Calculated properties

Within r²SCAN, MnV6Si in Pm-3 is found to have an energy above the ground-state hull of 30 meV atom⁻¹, an atomization energy per atom of 4.78 eV per atom, a density of states at the Fermi level of 0.68 per eV per atom, a bare electronic specific heat coefficient γ of 12.88 mJ/(mol K²) and a density of 6.29 g/cc.

Within r2SCAN+U, MnMg30YO32 in P4/mmm is found to have an energy above the ground-state hull of 77 meV atom⁻¹, a density of states at the Fermi level of 0.10 per eV per atom, a bare electronic specific heat coefficient γ of 14.7 mJ/(mol K²) and a density of 3.73 g/cc.